First-principles data

| Crystal | Space group | System | Method | Result |
|---|---|---|---|---|
| LiScS2 | Pm, no. 6 | - | r2SCAN meta-GGA | calculated band gap 1.50 eV |
| B2NP | R3m | (11-20) surface, 13.0 Å film | DFT-LDA | electron work function 4.85 eV |